r2SCAN+rVV10 run on monoclinic cesium indium arsenide (Cs6InAs3) [P21/m] (remark: without LO-TO splitting) finished: ω_max(Γ) = 212 1/cm
GGA-PBEsol run on tetragonal bismuth tantalum selenide (BiTaSe4) [I41/a] (remark: without LO-TO splitting) finished: ω_max(Γ) = 257 1/cm
r²SCAN run on B33 titanium nickelide (remark: without LO-TO splitting) finished: ω_max(Γ) = 256 1/cm
SevenNet-l3i5 (machine-learned potential) run on monoclinic GaIn3PSb3 [Pm], under +1.5% shear between [001] and [010] (remark: without LO-TO splitting) finished: ω_max(Γ) = 295 1/cm
r²SCAN run on hexagonal AlLaCO [P63mc] (remark: without LO-TO splitting) finished: ω_max(Γ) = 766 1/cm
GGA-PBEsol run on monoclinic intermetallic ZnInCd3 [Cm], in the ZnInGa3 lattice (remark: without LO-TO splitting) finished: ω_max(Γ) = 286 1/cm
r²SCAN run on orthorhombic ZnCu2GeS2Se2 [Fmm2] (remark: without LO-TO splitting) finished: ω_max(Γ) = 336 1/cm
PET-MAD-S 1.6 (machine-learned potential) run on tetragonal barium magnesium cadmium arsenide (Ba2MgCdAs4) [I-4m2] (remark: without LO-TO splitting) finished: ω_max(Γ) = 274 1/cm
MACE-MPA-0 (machine-learned potential) run on trigonal PbPtPO6 [P312], in the PtPbAsO6 lattice (remark: without LO-TO splitting) finished: ω_max(Γ) = 648 1/cm
GGA-PBEsol run on orthorhombic calcium bismuth oxide (Ca4Bi6O13) [Amm2] (remark: without LO-TO splitting) finished: ω_max(Γ) = 627 1/cm
r²SCAN run on rhombohedral dititanium nitride (Ti2N) [R-3m], in the Mo2N lattice (remark: without LO-TO splitting) finished: ω_max(Γ) = 644 1/cm
r²SCAN run on triclinic Ca3GeSi2O9 [P-1] (remark: without LO-TO splitting) finished: ω_max(Γ) = 1038 1/cm
PET-OMat-S (machine-learned potential) run on orthorhombic intermetallic W6CoPtNi4 [Amm2] (remark: without LO-TO splitting) finished: ω_max(Γ) = 233 1/cm
PET-MAD-S 1.6 (machine-learned potential) run on rhombohedral cadmium lead selenide (Cd5Pb2Se7) [R3m] (remark: without LO-TO splitting) finished: ω_max(Γ) = 191 1/cm
GGA-PBEsol run on orthorhombic intermetallic Nb5Pd [Cmmm] (remark: without LO-TO splitting) finished: ω_max(Γ) = 241 1/cm
HSE run on monoclinic Ga3Al3InP4Sb3 [Cm], -3% equibiaxial strain in (001) (remark: without LO-TO splitting) finished: ω_max(Γ) = 455 1/cm